DFT results

[r²SCAN+rVV10] orthorhombic AgAu2PS4 (space group I222, no. 23): calculated change in the smallest direct energy gap per unit volumetric strain = 4.43 eV, bulk modulus (K) = 27.0 GPa